DFT results

## tetragonal AgPS2 (P4mm)
PBEsol+D3(BJ) results
unit cell volume (4 atoms): 69.61 Å³

## orthorhombic ZnInGaO4 (Imma)
SevenNet-l3i5 (machine-learned potential) results
cell volume V: 337.5 Å³
number of formula units Z: 4

## Ag4Se3 (I41/amd)
N12 results
conventional cell volume (Z = 4): 777.6 Å³

## La2Ni3PtGe4 (P-4m2)
GGA-PBEsol results
unit cell volume: 171.5 Å³
number of formula units Z: 1

## wurtzite ZnS (P63mc)
DFT-LDA results
unit cell volume (Z = 2): 74.18 Å³
volume per atom: 18.55 Å³

## trigonal KBe2F5 (P321)
r2SCAN+rVV10 results
unit-cell volume (Z = 1): 99.60 Å³

## orthorhombic Pd2Ga (Pnma)
vdW-DF-cx results
unit cell volume: 173.2 Å³
number of atoms in the cell: 12

## Cd3Mg3S2Se4 (P3m1)
PET-OMat-S (machine-learned potential) results
volume of the conventional unit cell (12 atoms): 325.2 Å³
volume per atom: 27.10 Å³

## monoclinic LiH2N (Cm)
PET-OMAD-S (machine-learned potential) results
volume of the conventional unit cell: 60.19 Å³
number of formula units Z: 2

## tetragonal Fe2MnPdNi4 (P4/mmm)
SevenNet-0 (machine-learned potential) results
unit-cell volume: 96.02 Å³
number of atoms in the cell: 8

## monoclinic SrZn2AlSi (C2)
OFR2 results
volume of the unit cell: 191.5 Å³
number of formula units Z: 2

## K3Na(BO3)2 (P-3m1)
r²SCAN results
volume of the unit cell (12 atoms): 188.5 Å³